When Nb8Mo in I4/mmm is calculated with r²SCAN, the CIELAB lightness is 80, the CIE a* is 1, the colour coordinate b* is -2 and the CIE 1976 a,b chroma is 2.